Calculations on LuKTe2 [R-3m] with HSE06 yield a conduction-band effective mass of 0.41 m_0.
Calculations on RuNpBa2O6 [Fm-3m] with r2SCAN yield a conduction-band effective mass of 2.50 m_0.
Calculations on RhKSe2 [R-3m] with TM yield a conduction-band effective mass of 0.31 m_0.
With r2SCAN, we obtain for ScPbNaF6 [P-31c] a conduction-band effective mass of 1.10 m_0.
With r2SCAN, we obtain for VCa2O4Cl [Pbcm] a conduction-band effective mass of 7.10 m_0.
Calculations on Te2As2S [R-3m] with HSE12s yield a conduction-band effective mass of 0.11 m_0.
With r²SCAN+D3(BJ), we obtain for C9H7P3 [P-1] (remark: doubtful: the cell isn't fully relaxed) a conduction-band effective mass of 1.62 m_0.
Calculations on Sn3SrTe4 [P4/mmm] with r²SCAN+rVV10 yield a conduction-band effective mass of 0.16 m_0.
With r²SCAN+U, we obtain for Mn3CrSn2(PO4)6 [P1] a conduction-band effective mass of 7.50 m_0.
Calculations on TiZr2Pb3O9 [Cm] with r2SCAN yield a conduction-band effective mass of 2.00 m_0.
With r²SCAN+rVV10, we obtain for LuAgRb2I6 [Fm-3m] a conduction-band effective mass of 0.26 m_0.
With r²SCAN+D3(BJ), we obtain for C17H15NO4 [P1] (+2% biaxial strain in (001), no Poisson relaxation) a conduction-band effective mass of 4.16 m_0.
Calculations on XeF4 [I4/m] (at 4 GPa) with r²SCAN+D3(BJ)-ATM yield a conduction-band effective mass of 1.79 m_0.
Calculations on P2Se3 [P21/c] with r²SCAN+rVV10 yield a conduction-band effective mass of 1.30 m_0.
With r²SCAN+U, we obtain for MoZnF6 [C2/m] a conduction-band effective mass of 14.00 m_0.
Calculations on InAsO4 [C2221] with r²SCAN+D3(BJ)-ATM yield a conduction-band effective mass of 0.37 m_0.
Calculations on CsAs4O6I [P6/mmm] with r²SCAN+rVV10 yield a conduction-band effective mass of 0.45 m_0.
Calculations on ZrPt2TeSe5 [Cm] with HSEsol (remark: doubtful) yield a conduction-band effective mass of 0.41 m_0.
Calculations on TiCe2Tl2S6 [C2/m] with r²SCAN+rVV10 yield a conduction-band effective mass of 3.30 m_0.
Calculations on Ti2N2O [I4/mmm] with WC (remark: doubtful) yield a conduction-band effective mass of 0.23 m_0.
With HSE12s, we obtain for Ca3MoO6 [R-3] a conduction-band effective mass of 1.73 m_0.
With r²SCAN+rVV10, we obtain for InTlK2Cl4 [P2/m] a conduction-band effective mass of 0.51 m_0.
With AK13, we obtain for Ga5In2PAs6 [R3m] a conduction-band effective mass of 0.08 m_0.
Calculations on TaBa2TlO6 [I4/m] with r2SCAN yield a conduction-band effective mass of 0.36 m_0.